sphalerite-type CdSe by GGA-PBEsol (remark: doubtful) => mean linear thermal expansion coefficient at 300 K 3.940 10⁻⁶/K [observed: CdSe (P63mc): linear thermal expansion coefficient = 3.8 10⁻⁶/K (300 K)]
SnHfO₃ in R3m by r²SCAN (remark: doubtful: two programs disagree under PBEsol) => mean linear thermal expansion coefficient at 300 K 2.831 10⁻⁶/K
Cu3AuIn8 in Pm-3m by r²SCAN (remark: doubtful: differences from other cells or methods may come from unequal k-meshes, smearings or other settings) => mean linear thermal expansion coefficient at 300 K 18.63 10⁻⁶/K, mean Grüneisen parameter at 300 K 2.081